[PBEsol+DMFT] Nb2Au (I4/mcm, #140): electronic specific heat coefficient = 6.768 mJ/(mol K²)
[PBEsol+DMFT] La3CoBi (R-3m): electronic specific heat coefficient = 11.025 mJ/(mol K²)
[r²SCAN+rVV10] non-crystalline silicon lanthanum aluminum oxynitride (La/(Si+La+Al) = 0.18, Al/(Si+La+Al) = 0.06, N/(N+O) = 0.59) (remark: a learned potential made the glass): vibrational entropy at 300 K = 1.67 k_B per atom, zero point energy EZP = 98.8 meV/atom
[PBEsol+DMFT] HfMn2As2 (I4/mmm, #139): electronic specific heat coefficient = 13.695 mJ/(mol K²)
[r2SCAN] TlMnAs3S6 (P31c): CV at 50 K = 95 J/(mol K), CV at 100 K = 166 J/(mol K), CV at 200 K = 231 J/(mol K), CV at 298 K = 252 J/(mol K), CV at 600 K = 268 J/(mol K), CV at 1000 K = 272 J/(mol K)
[PBEsol+DMFT] TaW2Mo2C5 (P3m1, #156): electronic specific heat coefficient = 7.48 mJ/(mol K²)
[r²SCAN+rVV10] Ce2Sm2C2Br2Cl3 (C2/m, #12): distance to the convex hull = 5 meV/atom, electronic DOS g(EF) = 0.19 per eV per atom, unenhanced Sommerfeld coefficient γ = 5.1 mJ/(mol K²), ρ = 5.24 g/cc, net moment μ_net not counting the samarium 4f electrons = 2.1 μB per formula unit
[r2SCAN] CuAu5 (C2/m, #12): distance to the convex hull = 19 meV/atom, E_coh = 3.51 eV per atom, electronic DOS g(EF) = 0.27 per eV per atom, unenhanced Sommerfeld coefficient γ = 3.78 mJ/(mol K²), ρ = 17.41 g/cc, formation energy with SOC = -0.008 eV per atom
[r2SCAN] Li2GaAlSe4 (I-4, #82): phonon entropy at 50 K = 30.4 J/(mol K), phonon entropy at 100 K = 84.0 J/(mol K), phonon entropy at 200 K = 176.8 J/(mol K), phonon entropy at 298 K = 244.8 J/(mol K), phonon entropy at 600 K = 376.8 J/(mol K), phonon entropy at 1000 K = 476.8 J/(mol K)
[PET-OMAD-S (machine-learned potential)] cubic TiS2: directionally averaged linear coefficient of thermal expansion (CTE) at 300 K = 18.11 ppm/K, Grüneisen parameter at 300 K = 1.329, isobaric heat capacity Cp at T = 300 K = 68.64 J/(mol K), standard entropy at 298.15 K = 79.65 J/(mol K) [observed: TiS2 (C6, P-3m1): linear thermal expansion coefficient 19.4 10⁻⁶/K (along c, 298 K, Ti1+xS2, x near 0); TiS2 (P-3m1): heat capacity 67.9 J/(mol K) (298.15 K); TiS2 (trigonal, P-3m1): standard entropy 78 J/(mol K) (298 K)]
[r2SCAN] Mg3PdAl3Si2 (P-62m, #189): distance to the convex hull = 0.0 meV/atom, E_coh = 3.59 eV per atom, electronic DOS g(EF) = 0.18 per eV per atom, unenhanced Sommerfeld coefficient γ = 3.87 mJ/(mol K²), ρ = 3.41 g/cc
[PET-OMAD-S (machine-learned potential)] GaSiP (R3m): lowest ω_opt(Γ) (< 0 if imaginary) = 67.36 cm^-1, directionally averaged linear coefficient of thermal expansion (CTE) at 300 K = 3.731 ppm/K, in-plane (⊥ c) coefficient of linear thermal expansion at 300 K = 3.309 ppm/K, CTE ∥ c at 300 K = 4.576 ppm/K, Grüneisen parameter at 300 K = 0.508, isobaric heat capacity Cp at T = 300 K = 64.08 J/(mol K)
[PBEsol+DMFT] V2In (I4/mmm, #139): electronic specific heat coefficient = 6.882 mJ/(mol K²)
[r2SCAN] Na5Sn2 (R-3m, #166): phonon entropy at 50 K = 53.2 J/(mol K), phonon entropy at 100 K = 130.9 J/(mol K), phonon entropy at 200 K = 237.3 J/(mol K), phonon entropy at 298 K = 303.8 J/(mol K), phonon entropy at 600 K = 424.2 J/(mol K), phonon entropy at 1000 K = 513.1 J/(mol K)
[r2SCAN] Na3TlO2 (Pnma): phonon entropy at 50 K = 17.4 J/(mol K), phonon entropy at 100 K = 55.2 J/(mol K), phonon entropy at 200 K = 124.8 J/(mol K), phonon entropy at 298 K = 175.8 J/(mol K), phonon entropy at 600 K = 274.8 J/(mol K), phonon entropy at 1000 K = 349.8 J/(mol K)
[r2SCAN] Mg2Pd3Ag (P4/mmm, #123): distance to the convex hull = 16 meV/atom, E_coh = 3.63 eV per atom, electronic DOS g(EF) = 0.24 per eV per atom, unenhanced Sommerfeld coefficient γ = 3.36 mJ/(mol K²), ρ = 8.37 g/cc
[r²SCAN, harmonic] Tl2Cd2TeO6 (C2/m): upper bound over lower bound of the lowest forbidden phonon frequency range (DFT-r2SCAN, 1 if there is none) = 1.04, zero-point energy (r2SCAN) = 50.0 meV/atom, DFT (r2SCAN) vibrational entropy at T = 298 K = 334 J/(mol K)
[r2SCAN] Mg3Pt2Al (Fd-3m, #227): phonon entropy at 50 K = 18.0 J/(mol K), phonon entropy at 100 K = 58.8 J/(mol K), phonon entropy at 200 K = 132.6 J/(mol K), phonon entropy at 298 K = 185.4 J/(mol K), phonon entropy at 600 K = 285.0 J/(mol K), phonon entropy at 1000 K = 360.6 J/(mol K)
[PBEsol+DMFT] ZrNiCuSi2 (I-4m2), (100) surface, 5.6 Å film: electronic specific heat coefficient = 15.860 mJ/(mol K²)
[r2SCAN] Al5P3S3 (Pmm2, #25): phonon entropy at 50 K = 14 J/(mol K), phonon entropy at 100 K = 58 J/(mol K), phonon entropy at 200 K = 156 J/(mol K), phonon entropy at 298 K = 240 J/(mol K), phonon entropy at 600 K = 412 J/(mol K), phonon entropy at 1000 K = 548 J/(mol K)
[r²SCAN+rVV10] GaGeSb (P-3m1, #164): distance to the convex hull = 83 meV/atom, E_coh = 3.35 eV per atom, electronic DOS g(EF) = 0.05 per eV per atom, unenhanced Sommerfeld coefficient γ = 0.39 mJ/(mol K²), ρ = 5.49 g/cc, formation energy with SOC = -0.054 eV per atom
[r2SCAN] BaVO2(AsO4) (P21/c, #14): CV at 50 K = 35.1 J/(mol K), CV at 100 K = 78.3 J/(mol K), CV at 200 K = 134.1 J/(mol K), CV at 298 K = 164.7 J/(mol K), CV at 600 K = 203.4 J/(mol K), CV at 1000 K = 216.0 J/(mol K)
[r2SCAN] TmNiGe2 (Cmcm, #63): distance to the convex hull = 14 meV/atom, electronic DOS g(EF) = 0.36 per eV per atom, unenhanced Sommerfeld coefficient γ = 3.40 mJ/(mol K²), ρ = 9.07 g/cc
[r2SCAN] orthorhombic BaH2: lowest ω_opt(Γ) (< 0 if imaginary) = 58.82 cm^-1, directionally averaged linear coefficient of thermal expansion (CTE) at 300 K = 14.73 ppm/K, Grüneisen parameter at 300 K = 0.999, isobaric heat capacity Cp at T = 300 K = 46.23 J/(mol K), standard entropy at 298.15 K = 57.39 J/(mol K) [observed: heat capacity 46 J/(mol K) (298 K), standard entropy 63 J/(mol K) (orthorhombic)]
[r2SCAN] BaScOsO6 (P312): distance to the convex hull = 53 meV/atom, E_coh = 5.80 eV per atom, electronic DOS g(EF) = 0.34 per eV per atom, unenhanced Sommerfeld coefficient γ = 7.11 mJ/(mol K²), ρ = 5.58 g/cc, formation energy with SOC = -2.338 eV per atom
[r2SCAN] Ta6O13 (C2/m, #12): distance to the convex hull = 99 meV/atom, E_coh = 7.32 eV per atom, electronic DOS g(EF) = 0.31 per eV per atom, unenhanced Sommerfeld coefficient γ = 13.9 mJ/(mol K²), ρ = 8.42 g/cc, formation energy with SOC = -2.862 eV per atom
[PBEsol+DMFT] Sc2Ti2Ir3 (R-3m, #166): electronic specific heat coefficient = 9.247 mJ/(mol K²)
[r2SCAN] Hf3Fe2Co7 (R-3m, #166): distance to the convex hull = 89 meV/atom, E_coh = 5.33 eV per atom, electronic DOS g(EF) = 0.99 per eV per atom, unenhanced Sommerfeld coefficient γ = 28.1 mJ/(mol K²), ρ = 11.04 g/cc, formation energy with SOC = -0.205 eV per atom
[r2SCAN] Au6InSn (I4/mmm, #139): distance to the convex hull = 37 meV/atom, E_coh = 3.34 eV per atom, electronic DOS g(EF) = 0.31 per eV per atom, unenhanced Sommerfeld coefficient γ = 5.92 mJ/(mol K²), ρ = 15.3 g/cc, formation energy with SOC = -0.062 eV per atom
[PBEsol+DMFT] LaRh2In2B (P4/mmm): electronic specific heat coefficient = 17.418 mJ/(mol K²)
[r2SCAN] Sc2GeN (P63/mmc, #194): distance to the convex hull = 100 meV/atom, E_coh = 5.62 eV per atom, electronic DOS g(EF) = 0.27 per eV per atom, unenhanced Sommerfeld coefficient γ = 2.52 mJ/(mol K²), ρ = 4.78 g/cc
[r2SCAN] ordered W0.25Mo0.75 (Fm-3m, #225): specific heat (300 K) = 0.201 J g⁻¹ K⁻¹, electronic part of the specific heat = 0.4 J/(mol K)